DFT results

| compound | space group | system | theory | formation energy [eV per atom] | lab value |
|---|---|---|---|---|---|
| Hf2BTe | P63/mmc | - | GGA-PBE | -0.76 | - |
| KNi4H2Se2 | Cmmm | - | GGA-PBE | -0.31 | - |
| BaAg3Sn | I4mm | - | r²SCAN | -0.29 | - |
| zirconium niobium carbide (ZrNb3C4) | Pm-3m | - | GGA-PBEsol | -0.71 | - |
| cesium cobalt iodide (Cs2CoI4) | Pnma | - | r²SCAN | -1.20 | - |
| Ti2In intermetallic | I4/mmm | - | GGA-PBEsol | -0.18 | - |
| titanium aluminum boride (Ti2AlB) | P63/mmc | - | GGA-PBEsol | -0.36 | - |
| Ti2TaAl intermetallic | Fm-3m | - | GGA-PBE | -0.17 | - |
| Ge2Si | I41/amd | - | PET-OMAD-S (machine-learned potential) | 0.01 | - |
| RbMgSbCl6 | F-43m | - | r2SCAN+rVV10 | -1.66 | - |
| cesium tin oxide (Cs2Sn2O3) | Pnma | - | r2SCAN+rVV10 | -1.63 | - |
| potassium lithium zirconium fluoride (KLiZrF6) | P4/nmm | - | r²SCAN | -3.67 | - |
| sodium oxide (NaO2) | Pnnm | - | r²SCAN | -0.86 | NaO2 (Fm-3m): formation enthalpy -260.2 kJ/mol, or -0.8989 eV/atom (298 K) |
| silver scandium selenide (AgScSe2) | Fd-3m | - | r2SCAN+rVV10 | -1.25 | - |
| tantalum niobium telluride (TaNb4Te4) | P-1 | - | r²SCAN | -0.41 | - |
| CaYTi2O6 | R3 | no spin | r²SCAN | -3.38 | - |